Simulation summary

Formula	Space group	Theory	Hydrostatic bulk modulus [GPa]
alpha-Rb$_{2}$Te	Pnma, No. 62	r²SCAN+rVV10	12.2
Bi$_{2}$IrO$_{6}$	Pc, No. 7	r2SCAN	75.1